Task: estimate the r²SCAN with spin–orbit coupling result for C40 chromium disilicide (remark: The undoped crystal's own electrons and holes change the coefficient by 10 μV/K or more up to 10¹⁹ per cm³ at 600 K and up to 10²⁰ at 900 K, and the second set's often at heavier doping and lower temperature too. Those values hang on the gap, and on giving electrons and holes the same relaxation time. HSE06 gives these bands a gap of 1.37 eV).
Answer: Seebeck coefficient along a at zero doping and T = 300 K -330 uV/K, Seebeck coefficient along a at zero doping and T = 600 K -196 uV/K, Seebeck coefficient along a at zero doping and T = 900 K -130 uV/K, thermopower S (undoped, c direction, 300 K) 460 uV/K, thermopower S (undoped, c direction, 600 K) 403 uV/K and thermopower S (undoped, c direction, 900 K) 365 uV/K

Q: What does PET-OMAD-S (machine-learned potential) give for antimony substituting for tellurium (SbTe) in ordered MgSe0.5Te0.5 (space group P4/mmm, tetragonal) (1 out of 8)?
A: The substitution energy is 1.89 eV.

Q: What does r2SCAN give for TiMoIr6 (space group P4/mmm)?
A: The titanium 3d occupation number per atom is 2.8, the centroid of the occupied Ti 3d PDOS (EF = 0) is -2.98 eV, the molybdenum 4d occupation number per atom is 5.1, the centroid of the occupied Mo 4d PDOS (EF = 0) is -3.89 eV, the iridium 5d occupation number per atom is 7.9 and the centroid of the occupied Ir 5d PDOS (EF = 0) is -3.72 eV.

Q: What does HSE06 with spin–orbit coupling give for electrons in CsHSO4 (space group P21/c)?
A: The absolute Seebeck coefficient S(T = 300 K) at doping level N = 1e+18 cm⁻³ is -401 uV/K, the absolute Seebeck coefficient S(T = 300 K) at doping level N = 1e+19 cm⁻³ is -211 uV/K and the absolute Seebeck coefficient S(T = 300 K) at doping level N = 1e+20 cm⁻³ is -67 uV/K.

Q: What does PBEsol give for MoSi2Ta2Zr (space group Fmm2, orthorhombic)?
A: The ΔHf is -0.57 eV per atom.

Q: What does r2SCAN give for O9Sc4Sr3 (space group R3, rhombohedral)?
A: The calculated density is 4.45 g/cm^3, the formation energy ΔEcp relative to the most competing phases is 39 meV/atom and the E_coh is 6.45 eV per atom.

Q: What does G₀W₀@PBEsol give for L12 Mn3Sb (space group Pm-3m, cubic)?
A: The electron lifetime at 2 eV (G0W0 on PBEsol) is 1.9 fs, the PBEsol+G₀W₀ inelastic mean free path (IMFP) of 2 eV electrons is 0.6 nm, the PBEsol+G₀W₀ inelastic mean free path (IMFP) of 5 eV electrons is 0.8 nm, the quasihole lifetime at 2 eV from one-shot GW on top of PBEsol is 2.8 fs, the hole λ_inel (2 eV, G₀W₀ on PBEsol) is 0.5 nm and the majority/minority spin ratio of the hot-electron mean free path at 2 eV from one-shot GW on top of PBEsol is 1.83.

Task: estimate the r²SCAN with spin–orbit coupling result for Cu2RbTaTe4 (space group Ama2, orthorhombic) (remark: The undoped crystal's own electrons and holes change the coefficient by 10 μV/K or more up to 10¹⁸ per cm³ at 900 K, and the second set's often at heavier doping and lower temperature too. Those values hang on the gap, and on giving electrons and holes the same relaxation time. r2SCAN usually makes a gap too narrow. HSE06 gives these bands a gap of 1.70 eV).
Answer: undoped conductivity σ along lattice vector a divided by scattering time τ at 900 K 0.0055 ×10¹⁸ per Ω m s, b-axis electrical conductivity per relaxation time σ/τ of the undoped material at 900 K 0.0014 ×10¹⁸ per Ω m s and intrinsic σ/τ along c at 900 K 0.0038 ×10¹⁸ per Ω m s